Calculated properties

BiInO3 (Pcca)
functional: r²SCAN
unit-cell volume: 312.6 Å³
number of atoms in the cell: 20